C10H10F2O4S2 in P-1 by r2SCAN+rVV10 => unit cell volume 548.2 Å³, number of atoms in the cell 56
TaSn2S6 in P-3m1 by DFT-LDA => cell volume V 181.4 Å³, number of atoms in the cell 9, volume per atom 20.15 Å³
GaAl2P3 in Imm2 by SCAN+rVV10 => unit cell volume (12 atoms) 243.3 Å³
Mg6GaSn in Amm2 by HISS => volume of the conventional unit cell (16 atoms) 350.4 Å³
TiWGe in P-62m by PET-OMAD-S (machine-learned potential) => conventional cell volume (9 atoms) 138.7 Å³
Y2NiSn6 in Amm2 by r2SCAN meta-GGA => volume of the conventional unit cell 444.4 Å³, number of atoms in the cell 18
Pt6CdAg3 in Pm by PET-MAD-S 1.6 (machine-learned potential) => unit cell volume (Z = 1) 161.1 Å³
NbPtAl in P-62m by r2SCAN meta-GGA => unit cell volume 148.2 Å³, number of atoms in the cell 9
BaPdO3 in P6322 by SevenNet-l3i5 (machine-learned potential) => cell volume V 180.2 Å³, number of atoms in the cell 10, volume per atom 18.02 Å³
Re2RuB2 in P4/mbm by r2SCAN meta-GGA => unit cell volume (10 atoms) 108.1 Å³
TaVCN in P4/mmm by r2SCAN meta-GGA => unit-cell volume 39.89 Å³, number of atoms in the cell 4
BaCuSeF in P4/nmm by r2SCAN meta-GGA => unit cell volume 163.3 Å³, number of formula units Z 2